DFT results

Crystal  Space group  Method  Result
Hf5C4N  R-3m  r²SCAN  cell volume V (hexagonal axes, 30 atoms) 370.2 Å³; volume per atom 12.34 Å³
MgPt  P4/mmm  r²SCAN  cell volume V (Z = 1) 30.92 Å³; volume per atom 15.46 Å³
YPd  Pm-3m  MEAM (force field)  cell volume V 41.85 Å³; number of atoms in the cell 2; volume per atom 20.92 Å³
ZrFeIr  Imma  r²SCAN  cell volume V 190.6 Å³; number of atoms in the cell 12
Sc3GaN  Pm-3m  r²SCAN  cell volume V (Z = 1) 83.40 Å³
Cs2LiTlF6  P-3m1  r²SCAN  cell volume V 190.2 Å³; number of atoms in the cell 10; volume per atom 19.02 Å³
CuNiCo6Al4  I4/mmm  PET-OMat-S (machine-learned potential)  cell volume V 274.6 Å³; number of atoms in the cell 24
Pd5In  P-6m2  HSE06  cell volume V (Z = 1) 96.51 Å³; volume per atom 16.09 Å³
CoRhAl2  P4/mmm  r²SCAN  cell volume V (4 atoms) 50.00 Å³; volume per atom 12.50 Å³
NbPd2  Immm  r²SCAN  cell volume V 93.48 Å³; number of formula units Z 2
Pd4AuHg3  P4/mmm  r²SCAN  cell volume V 137.0 Å³; number of atoms in the cell 8
TmAg2Tl  Fm-3m  r²SCAN  cell volume V 333.6 Å³; number of atoms in the cell 16; volume per atom 20.85 Å³